Formula & Symmetry & Theory & Result \\
\hline
orthorhombic perovskite erbium orthoaluminate & - & r2SCAN meta-GGA & cell volume (Z = 4) 199.8 Å³ \\
monoclinic In1 N3 Sc2 & C2/m & DFT (PBE) & volume of the conventional unit cell (Z = 4) 289.9 Å³; volume per atom 12.08 Å³ \\
YAg2Zn3 & P6/mmm & r2SCAN meta-GGA & volume of the conventional unit cell (Z = 1) 107.5 Å³ \\
orthorhombic Ga3 Nd3 Ni2 & Cmcm & r2SCAN meta-GGA & volume of the conventional unit cell 667.2 Å³; number of formula units Z 4 \\
rhombohedral K3 N3 Os1 & R-3c & r2SCAN+rVV10 & unit-cell volume (hexagonal axes, 42 atoms) 916.4 Å³ \\
monoclinic Ga2 In1 Te2 & Cm & HSE06 hybrid DFT & cell volume V (Z = 2) 270.1 Å³; volume per atom 27.01 Å³ \\
tetragonal Al1 Fe1 K2 O4 & I-4 & r2SCAN+U & unit cell volume (16 atoms) 241.6 Å³; volume per atom 15.10 Å³ \\
trigonal Cd5 Hg1 S3 Se3 & P3m1 & DFT-LDA & unit cell volume (12 atoms) 305.7 Å³ \\
rhombohedral K1 Pr1 Te2 & R-3m & r2SCAN meta-GGA & volume of the unit cell (hexagonal axes, Z = 3) 458.0 Å³ \\
ZrO2 & Fd-3m & DFT (PBE) & volume of the unit cell 748.8 Å³; number of formula units Z 8 \\
orthorhombic B2 Ca1 Pd1 Rh2 & Cmmm & r2SCAN meta-GGA & volume of the unit cell (12 atoms) 159.5 Å³ \\
monoclinic cadmium carbodiimide (CdCN2) & C2/m & DFT (PBEsol) & unit-cell volume 104.9 Å³; number of formula units Z 2 \\
NaMn2CrO6 & C2/c & PBE+U & conventional cell volume (Z = 4) 513.6 Å³; volume per atom 12.84 Å³ \\
trigonal Cu3 Na1 Se2 & P-3m1 & HSE06 hybrid DFT & cell volume (6 atoms) 144.0 Å³ \\
cubic Al7 Cd1 & Fm-3m & r2SCAN meta-GGA & cell volume 535.3 Å³; number of atoms in the cell 32 \\
Rb2ZnSiS4 & C2 & r2SCAN+rVV10 & conventional cell volume 431.4 Å³; number of atoms in the cell 16 \\